Computed values

We ran DFT (LDA) on cubic cesium lead chloride (space group Pm3̄m) and found that its cell volume (Z = 1) is 168.2 Å³ and its volume per atom is 33.64 Å³.

We ran DFT-PBEsol on monoclinic Ba₂N₂H (space group C2/c) and found that its cell volume is 396.9 Å³ and its number of formula units Z is 4.

When CdCl2 (space group Fm-3m) is calculated with PBE+D3(BJ), the cell volume (Z = 4) is 276.0 Å³.

We ran r2SCAN+SOC on cubic Pd₂AgSn (space group Fm3̄m) and found that its cell volume is 267.2 Å³ and its number of formula units Z is 4.

We ran DFT-r2SCAN on cubic Fe₃Rh (space group Fm3̄m) and found that its cell volume (Z = 4) is 201.4 Å³.

When orthorhombic PbTi₂SnO₆ (space group Amm2) is calculated with DFT-r2SCAN, the cell volume (20 atoms) is 268.8 Å³.

When tetragonal Mn₄FeCo₁₀Ge₅ (space group I4/m) is calculated with DFT-r2SCAN, the cell volume is 460.0 Å³ and the number of atoms in the cell is 40.

We ran DFT-r2SCAN on PdZn2In (space group Cmcm) and found that its cell volume (16 atoms) is 272.2 Å³.

We ran MEAM (force field) on monoclinic CoCu (space group C2/m) and found that its cell volume is 93.02 Å³ and its number of formula units Z is 4.

When tetragonal CaPbCu₂F₈ (space group I4̄) is calculated with DFT-r2SCAN, the cell volume is 329.0 Å³ and the number of formula units Z is 2.

When trigonal Co₆PdNi (space group P3m1) is calculated with DFT-r2SCAN, the cell volume is 90.47 Å³, the number of atoms in the cell is 8 and the volume per atom is 11.31 Å³.

We ran HSEsol on cubic LuIr₂ (space group Fd3̄m) and found that its cell volume (Z = 8) is 405.8 Å³.